Simulation summary

Formula  Space group  Functional  Result
CaPbTe₂  P4/mmm  SG4  cell volume 129.2 Å³; number of formula units Z 1; volume per atom 32.29 Å³
SrSnSe₂  R-3m  PBE  unit cell volume (hexagonal axes, Z = 3) 360.1 Å³
Na₅AmNbP₄  Cc  r2SCAN  unit-cell volume (Z = 4) 1071 Å³
SrO₃  Aea2  WC  unit cell volume (Z = 4) 227.5 Å³; volume per atom 14.22 Å³
Na₂ZnSn₂S₆  Fdd2  HSE06  volume of the conventional unit cell (88 atoms) 2301 Å³; volume per atom 26.15 Å³
NaAuO2  P21/c  r2SCAN  unit cell volume (Z = 2) 110.7 Å³; volume per atom 13.84 Å³
Co₂SSe  P4mm  PBE+D3(BJ)  unit-cell volume 63.37 Å³; number of atoms in the cell 4; volume per atom 15.84 Å³
FeRh2Al3  P4/mmm  r2SCAN  unit cell volume (Z = 1) 77.82 Å³
α-quartz SiO2  P3121  PBE+D3  cell volume (Z = 3) 110.6 Å³
HfZr₂O₆  C2  PBEsol  cell volume (Z = 2) 447.8 Å³; volume per atom 24.88 Å³
Ca₅Ga₂As₆  Pbam  PET-OMAD-S (machine-learned potential)  cell volume V 603.8 Å³; number of formula units Z 2
CaMg₂TeO₆  R3  r2SCAN  volume of the unit cell (hexagonal axes) 349.5 Å³; number of atoms in the cell 30
CsFeO₂  I-42d  r2SCAN  unit cell volume (16 atoms) 293.6 Å³
Au₆Zn₅Ga  Cmmm  r2SCAN  unit cell volume (24 atoms) 378.7 Å³
In₂NP  P3m1  r2SCAN  unit cell volume 81.55 Å³; number of formula units Z 1
Ti4Ir2Si3Ge  Cm  PET-OMat-S (machine-learned potential)  unit cell volume 601.1 Å³; number of formula units Z 4
VCo  Pm-3m  HSEsol  cell volume (Z = 1) 23.70 Å³
Sc3SiC  Pm-3m  LDA  unit cell volume (Z = 1) 81.74 Å³
LaAlPAs  P-4m2  PBEsol  volume of the conventional unit cell 226.6 Å³; number of atoms in the cell 8
LaPt₂SnSi  P4/nmm  r2SCAN  cell volume (Z = 2) 203.2 Å³
GaAlP₂  P3m1  r2SCAN  conventional cell volume 82.35 Å³; number of atoms in the cell 4
AlTa₂W₈  C2/m  PET-MAD-S 1.6 (machine-learned potential)  unit cell volume (22 atoms) 355.7 Å³
Sr₂AcYO₄I₂  Amm2  MACE-MPA-0+D3(BJ) (machine-learned potential)  volume of the unit cell (Z = 2) 473.8 Å³
MnPSe₃  R-3  optB88-vdW  unit cell volume (hexagonal axes) 706.5 Å³; number of atoms in the cell 30; volume per atom 23.55 Å³
ZnCd₃TeSe₃  R3m  PBEsol  unit cell volume (hexagonal axes) 674.0 Å³; number of atoms in the cell 24
Cs3TiOF5  I4mm  r2SCAN  conventional cell volume 426.0 Å³; number of atoms in the cell 20
MnAgZnIn  P4mm  r2SCAN  unit cell volume 67.70 Å³; number of atoms in the cell 4; volume per atom 16.92 Å³
Hf4C2AsTe  P-6m2  PBEsol  cell volume V (Z = 1) 129.9 Å³
CdNbNi2  P4/mmm  HSE06  conventional cell volume (4 atoms) 57.52 Å³; volume per atom 14.38 Å³
BaAg₂GaSe₄  I-42m  r2SCAN  unit-cell volume (Z = 2) 417.2 Å³; volume per atom 26.08 Å³
SnO₂  Pnma  rigid-ion Morse (force field)  conventional cell volume (12 atoms) 153.4 Å³
C₃Si  P-4m2  PBE  cell volume V (4 atoms) 32.41 Å³